1. Cs$_{2}$SrSiO$_{4}$ (No. 29): r2SCAN meta-GGA net moment per formula unit 0.00 μB
2. Nb3N (C2/m): r2SCAN meta-GGA magnetic moment 0.00 μB/formula unit
3. HfFeP (No. 62): r2SCAN meta-GGA magnetic moment per formula unit 0.00 μB
4. Ba$_{2}$CuZn (No. 194): rev-vdW-DF2 total magnetic moment 0.00 μB/formula unit
5. FeRh$_{2}$Pd (No. 99): DFT (PBEsol) (remark: another spin order may be lower) magnetic moment 3.12 μB/formula unit
6. AcN (No. 186): r2SCAN meta-GGA magnetic moment per formula unit 0.00 μB
7. Ba$_{4}$Cu$_{3}$TiO$_{9}$ (No. 223): r2SCAN+U magnetic moment 0.00 μB/formula unit
8. CoRuWTe6 (P-1): r2SCAN+rVV10 total spin moment 0.00 μB per formula unit
9. Sr2VO3 (P-3m1): r2SCAN meta-GGA (remark: not the ground state) magnetic moment 3.0 μB/formula unit
10. Mn$_{4}$Te$_{3}$Se (No. 121): r2SCAN meta-GGA total spin moment per formula unit 0.00 μB
11. AgGeSb$_{2}$ (No. 166): r2SCAN+rVV10 magnetic moment 0.00 μB/formula unit
12. CdIrBr6 (C2/m): r2SCAN+rVV10 total spin moment 0.00 μB per formula unit